Calculated properties

r²SCAN run on Mn5Rh6Si (space group Immm) finished: number of electrons in occupied 3d states per Mn atom = 5.5, EF-referenced center of mass of the occupied Mn 3d partial DOS = -2.80 eV, number of electrons in occupied 4d states per Rh atom = 8.5, EF-referenced center of mass of the occupied Rh 4d partial DOS = -2.81 eV, number of electrons in occupied 3p states per Si atom = 2.8, EF-referenced center of mass of the occupied Si 3p partial DOS = -4.57 eV
r²SCAN run on La2Co2Ni15 (space group R-3m) finished: ħω_p = 2.91 eV, Fermi velocity vF (rms) = 2.15 ×10⁵ m/s, product of electrical resistivity ρ and carrier mean free path λ = 16.9 ×10⁻¹⁶ Ω m², minimum plasma frequency = 2.89 eV, maximum Drude plasma frequency = 2.95 eV, resistivity–mean free path product along the best axis = 15.9 ×10⁻¹⁶ Ω m²
r²SCAN run on Sr8PtAu2 (space group C2/m) finished: shortest Sr–Pt distance = 2.96 Å, shortest Sr–Au distance = 3.16 Å
r²SCAN+rVV10 run on K2NaGaP2 (space group Ibam) finished: constant-volume specific heat capacity at 298 K = 0.603 kJ/(kg K)